First-principles data

P6/mmm BaAg5(0001) on F-43m NiMnSb(100); r2SCAN+rVV10; work of separation 2.23 J m⁻²; minimum distance across the interface d_min 2.50 Å; work function difference (film minus the substrate) 0.31 eV
Pm-3m MgAu(100) on R-3c IrF3(01-12), fit 2; r2SCAN+rVV10 (remark: this method failed a lab check: work of separation); work of separation 2.98 J m⁻²
Na3OCl(100)/cubic SrZrO3(100); r2SCAN+rVV10; work of separation 1.85 J m⁻²; minimum distance across the interface d_min 2.02 Å; potential step due to the interface dipole -0.756 eV
CuAu3(111)/SrMg2Sb2(0001); r2SCAN+rVV10 (remark: this method failed a lab check: work of separation); work of separation 1.34 J m⁻²
Ba3SnO(110)/InS(100); r2SCAN+rVV10 (remark: this method failed a lab check: work of separation); work of separation 1.14 J m⁻²
bcc W(110)/InAs(110); r2SCAN+rVV10 (remark: this method failed a lab check: work of separation); work of separation 2.29 J m⁻²
Nb(110)/YGa2(10-11); r2SCAN+rVV10; work of separation 3.06 J m⁻²; minimum distance across the interface d_min 2.67 Å; work function difference (film minus the substrate) 0.53 eV
BeTe(110)/trigonal Si3N4(10-10); r2SCAN+rVV10; work of separation 1.73 J m⁻²; minimum distance across the interface d_min 1.59 Å; potential step due to the interface dipole 1.90 eV
MgO2H2(0001)/KTaO3(110); r2SCAN+rVV10; work of separation 0.48 J m⁻²; minimum distance across the interface d_min 1.70 Å; potential step due to the interface dipole -1.46 eV
Ge(110)/CdP2(100); r2SCAN+rVV10; work of separation 1.15 J m⁻²; minimum distance across the interface d_min 2.42 Å; potential step due to the interface dipole 0.818 eV
interface between Ru(0001) and orthorhombic perovskite-structured CaZrO3(001); r2SCAN+rVV10 (remark: this method failed a lab check: a work of adhesion's change between two substrates); work of separation 1.63 J m⁻²; work of adhesion (capped at twice the metal surface energy) 1.63 J m⁻²; contact angle (CA) 120 degrees
Ti2GaN(0001)/LuNbO4(110); r2SCAN+rVV10 (remark: this method failed a lab check: work of separation); work of separation 2.00 J m⁻²
CaCO3(10-14)/SiS2(010); r2SCAN+rVV10; work of separation 0.28 J m⁻²; minimum distance across the interface d_min 3.02 Å; potential step due to the interface dipole 0.24 eV
Cu2GeSe3(010)/NbRuSb(110); r2SCAN+rVV10; work of separation 1.73 J m⁻²; minimum distance across the interface d_min 2.54 Å; potential step due to the interface dipole 0.70 eV
TiO2(110) (P42/mnm)/GdInO3(10-10); r2SCAN+rVV10; work of separation 1.41 J m⁻²; minimum distance across the interface d_min 1.77 Å; potential step due to the interface dipole 1.53 eV
ZnAl2Te4(100)/WSe2(0001); r2SCAN+rVV10; work of separation 0.154 J m⁻²; minimum distance across the interface d_min 3.65 Å; potential step due to the interface dipole -0.0536 eV